Simulation summary

Formula & Symmetry & System & Theory & Remark & Result \\
\hline
GaNiMgSr & No. 160 & $\mathrm{La_{Sr}}$ defect, 1/8 substitution & r2SCAN & - & density of states within about 0.4 eV of the Fermi level 0.623 states/eV per atom \\
UBaTlSe$_4$ & No. 107 & - & r2SCAN+rVV10 & - & nearest neighbours (U–Se) 2.64 Å; nearest neighbours (Tl–Se) 3.08 Å; nearest neighbours (Ba–Se) 3.17 Å \\
BaBOF$_3$ & No. 14 & valence-band holes & HSE06 with spin–orbit coupling & The holes are so heavy that they may hop rather than move in bands, which the calculation assumes & Seebeck coefficient at 600 K (doping 1e+18 per cm³) 794 μV/K; Seebeck coefficient at 600 K (doping 1e+19 per cm³) 596 μV/K; Seebeck coefficient at 600 K (doping 1e+20 per cm³) 398 μV/K; Seebeck coefficient at 600 K (doping 1e+21 per cm³) 203 μV/K \\
MoTiN$_2$ & No. 194 & (10$\bar{1}$3) slab & r2SCAN & - & work function 3.60 eV \\
KCu2NbSe4 & Ama2 & - & r2SCAN+rVV10 & - & energy above hull 0.0 meV/atom; cohesive energy 4.18 eV/atom; density 4.72 g/cm³ \\
GaIn$_5$Ca & No. 123 & - & r2SCAN & - & plasma frequency 6.34 eV; rms Fermi velocity 10.4 ×10⁵ m/s; resistivity times mean free path 14.1 ×10⁻¹⁶ Ω m²; lowest plasma frequency 6.12 eV; highest plasma frequency 6.44 eV; resistivity times mean free path along best axis 13.9 ×10⁻¹⁶ Ω m² \\
CuMg2GaSe4 & I-42m & at 300 K & r2SCAN & - & lattice thermal conductivity within one 100 nm grain (a) 3.2 W/(m K); lattice thermal conductivity within one 100 nm grain (b) 3.2 W/(m K); lattice thermal conductivity within one 100 nm grain (c) 2.6 W/(m K) \\
InFeRbCl$_6$ & No. 5 & - & r2SCAN+U+rVV10 & - & effective density of valence states at 300 K 8.3e+20 per cm³; distance to the next valence band of its spin 1.34 eV; distance to the valence top of the other spin 0.79 eV \\
Sc$_6$CaSe$_8$ & No. 225 & - & r2SCAN & - & mean Bader charge (Ca) 1.41 e; mean Bader charge (Sc) 1.67 e; mean Bader charge (Se) -1.43 e \\
C15H8Br2N2 & P-1 & - & r2SCAN+rVV10 & - & electron mass (at 13° from the normal to the bc plane) 3.7 m_e; electron mass (at 2° from b) 14 m_e \\
La$_2$C$_2$N$_4$ClF & No. 6 & - & PBEsol & - & calculated band gap 3.22 eV \\
MnSn2I6 & P-31m & - & r2SCAN with spin–orbit coupling & - & magnetic anisotropy constant -0.025 MJ/m³; magnetic anisotropy energy -0.054 meV per magnetic atom \\